{"formula": "La2PtAu2", "sg": "C2/m, No. 12", "xc": "r2SCAN", "width of the hyperbolic region [eV]": 0.00, "average imaginary part of the interband relative permittivity (800–2500 nm)": 36}